formula, symmetry, method, result
HgTe, F-43m, r2SCAN+rVV10, unit cell volume (Z = 4) 277.9 Å³
TeI2Br, P-421m, r2SCAN+D4, unit cell volume 694.4 Å³; number of atoms in the cell 16
AuFe4Zr, F-43m, r2SCAN, unit cell volume 339.4 Å³; number of formula units Z 4; volume per atom 14.14 Å³
SiBrCl, P21/m, r2SCAN+rVV10, unit-cell volume (6 atoms) 177.2 Å³
cubic zinc sulphide, -, PBEsol, unit cell volume (Z = 4) 153.9 Å³
InPN2, P3m1, SevenNet-0 (machine-learned potential), conventional cell volume 59.09 Å³; number of atoms in the cell 4
Nb3Sb, Pm-3n, LAK, unit cell volume (Z = 2) 155.4 Å³; volume per atom 19.42 Å³
ZnBa2SeO6, Fm-3m, GAM, volume of the unit cell (Z = 4) 539.2 Å³
Ca3Y2Te3Se2, R3m, r2SCAN, "unit cell volume (hexagonal axes, Z = 3) 856.8 Å³"
LaLi3As2, P-3m1, MS1, volume of the unit cell 114.4 Å³; number of atoms in the cell 6
zinc-blende GaAs, F-43m, r2SCAN, conventional cell volume (Z = 4) 183.1 Å³
CuGa2AsS2, I-4m2, r2SCAN, unit cell volume 239.6 Å³; number of atoms in the cell 12